1. Hf$_2$SnS$_4$Se$_2$ in Cm: LDA unit-cell volume (18 atoms) 394.4 Å³
2. Li$_3$ClBr$_2$ in Imm2: r²SCAN unit-cell volume (12 atoms) 280.8 Å³, volume per atom 23.40 Å³
3. Mg$_4$S$_2$SeTe in Pm: PET-MAD-S 1.6 (machine-learned potential) unit-cell volume 208.6 Å³, number of formula units Z 1
4. La$_2$Al$_7$ in C2/m: r²SCAN unit-cell volume (Z = 2) 382.7 Å³, volume per atom 21.26 Å³
5. MnRuOsSb in F-43m: r²SCAN unit-cell volume (Z = 4) 241.3 Å³
6. AgLiNb$_2$O$_6$ in R3: GGA-PBE unit-cell volume (hexagonal axes) 359.7 Å³, number of formula units Z 3
7. CrZnSe$_2$ in P3m1: PET-OMat-S (machine-learned potential) unit-cell volume (4 atoms) 96.30 Å³
8. AlB$_3$As$_4$ in R3m: r²SCAN unit-cell volume (hexagonal axes) 380.1 Å³, number of formula units Z 3
9. CsAgPdSe$_2$ in Imm2: HSE06 unit-cell volume 305.1 Å³, number of formula units Z 2
10. LiOsCl6 in R-3: GGA-PBEsol unit-cell volume (hexagonal axes) 525.6 Å³, number of atoms in the cell 24
11. C$_{12}$H$_{18}$Cd$_2$Cl$_4$N$_6$S$_2$ in P-1: r2SCAN+D3(BJ) unit-cell volume 523.0 Å³, number of formula units Z 1
12. CaCuO$_2$ in Cmmm: GGA-PBEsol unit-cell volume (Z = 2) 91.80 Å³
13. IrRh$_5$Co$_4$ in Cmmm: GGA-PBEsol (remark: not the ground state) unit-cell volume (Z = 2) 246.7 Å³
14. In2AlP2Sb in P-3m1: optB88-vdW unit-cell volume 135.6 Å³, number of atoms in the cell 6, volume per atom 22.60 Å³
15. Cu$_2$TeCl$_6$ in R-3: r2SCAN+rVV10 unit-cell volume (hexagonal axes, 27 atoms) 634.2 Å³
16. ZnGeO3 in Pca21: r²SCAN unit-cell volume (40 atoms) 375.2 Å³
17. Cd$_5$HgSe$_6$ in P-3m1: MACE-MPA-0 (machine-learned potential) unit-cell volume 286.3 Å³, number of formula units Z 1
18. Ni$_2$Pd$_4$Cu$_3$In$_3$ in P3m1: GGA-PBEsol unit-cell volume (12 atoms) 172.9 Å³, volume per atom 14.41 Å³
19. HfSiO$_4$ in P6$_3$mc: GGA-PBE unit-cell volume 279.3 Å³, number of atoms in the cell 12, volume per atom 23.28 Å³
20. ferroelectric LiNbO3 in R3c: MACE-MPA-0 (machine-learned potential) unit-cell volume (hexagonal axes) 335.5 Å³, number of atoms in the cell 30
21. tetragonal SrHfO$_3$: GGA-PBE unit-cell volume 277.3 Å³, number of formula units Z 4
22. InI in Cmcm: BLYP (remark: it relaxed far from the starting structure) unit-cell volume 607.2 Å³, number of atoms in the cell 8, volume per atom 75.90 Å³
23. CrVO$_4$-III: r2SCAN+U unit-cell volume 276.2 Å³, number of formula units Z 4
24. Ga2Ge in P4/mmm: r²SCAN unit-cell volume 57.36 Å³, number of formula units Z 1, volume per atom 19.12 Å³